CsZr6Nb6Ge12Sb8Te4 in Fmmm by r2SCAN+rVV10 -> conventional cell volume (148 atoms) 3527 Å³
Ca3PClIBr in Pmmm by r²SCAN -> conventional cell volume (7 atoms) 208.6 Å³
MgHgS2 in P-4m2 by GGA-PBE -> conventional cell volume 99.58 Å³, number of formula units Z 1, volume per atom 24.89 Å³
RbY(TeO3)2 in Pnma by LAK -> conventional cell volume 742.0 Å³, number of atoms in the cell 40
TiN in Pm-3m by r²SCAN -> conventional cell volume (6 atoms) 69.70 Å³
Sr2MgZn in P4mm by r²SCAN -> conventional cell volume 135.0 Å³, number of formula units Z 1, volume per atom 33.75 Å³
Ta2W2MoS10 in Cm by r2SCAN+D3(BJ) -> conventional cell volume (Z = 2) 552.4 Å³
Ba2AuP in R3m by LC-ωPBE+SOC -> conventional cell volume (hexagonal axes) 451.4 Å³, number of formula units Z 3
GdGaAl2O6 in Cm by GGA-PBEsol -> conventional cell volume (Z = 2) 231.7 Å³
Zn2SeTe in P3m1 by GGA-PBEsol -> conventional cell volume (4 atoms) 100.6 Å³
FeO in I4_1md by r2SCAN+U -> conventional cell volume (Z = 4) 79.92 Å³
Ag2HgSiTe4 in I-42m by GGA-PBEsol -> conventional cell volume 489.8 Å³, number of atoms in the cell 16, volume per atom 30.61 Å³
Pd7Al12 in Cm by r²SCAN -> conventional cell volume (Z = 2) 624.0 Å³
R8 Ge in R-3 by Tersoff (force field) -> conventional cell volume (hexagonal axes) 502.2 Å³, number of atoms in the cell 24
GaAl4AsSb4 in Imm2 by r2SCAN+rVV10 -> conventional cell volume (20 atoms) 554.6 Å³
La3As2Sb in P-3m1 by r²SCAN -> conventional cell volume (6 atoms) 189.3 Å³, volume per atom 31.55 Å³
MgHg2Be2Te5 in R3m by PET-MAD-S 1.6 (machine-learned potential) -> conventional cell volume (hexagonal axes, Z = 6) 1790 Å³
Ti2V2SSe7 in P3m1 by rev-vdW-DF2 -> conventional cell volume 247.6 Å³, number of atoms in the cell 12
MnPtCoAl in F-43m by HSE -> conventional cell volume 217.9 Å³, number of atoms in the cell 16
ZnAl2SeTe3 in P1 by HSE -> conventional cell volume 205.8 Å³, number of formula units Z 1
LiNi3O4 in Cmmm by HSE -> conventional cell volume (16 atoms) 140.0 Å³
NbHfB2 in Amm2 by GGA-PBEsol -> conventional cell volume 95.19 Å³, number of formula units Z 2
Mg4Hg11MoSe16 in Fmm2 by r2SCAN+rVV10 -> conventional cell volume 3589 Å³, number of atoms in the cell 128
BaTiOF4 in Pbcm by r²SCAN -> conventional cell volume (28 atoms) 391.7 Å³